| crystal | symmetry | method | result |
|---|---|---|---|
| WSe2 | P63mc | PET-OMat-S+D3(BJ) (machine-learned potential) | conventional cell volume 240.0 Å³; number of atoms in the cell 12 |
| HgZn4Te5 | I-4 | DFT-PBEsol | conventional cell volume 579.4 Å³; number of atoms in the cell 20 |
| LiZnP | P63mc | PET-OMat-S (machine-learned potential) | conventional cell volume (Z = 2) 92.10 Å³; volume per atom 15.35 Å³ |
| TaRh3Ge3 | P1 | DFT (r2SCAN) | conventional cell volume (77 atoms) 1234 Å³ |
| C49 HfSi2 | Cmcm | DFT-PBEsol | conventional cell volume (Z = 4) 190.4 Å³ |
| BiAuTe | P213 | DFT (r2SCAN) | conventional cell volume (Z = 4) 338.0 Å³; volume per atom 28.17 Å³ |
| Cd2ZnI6 | P-3m1 | DFT (LDA) | conventional cell volume (Z = 1) 290.6 Å³ |
| tolbachite (CuCl2) | C2/m | vdW-DF3-opt2 | conventional cell volume 127.8 Å³; number of atoms in the cell 6 |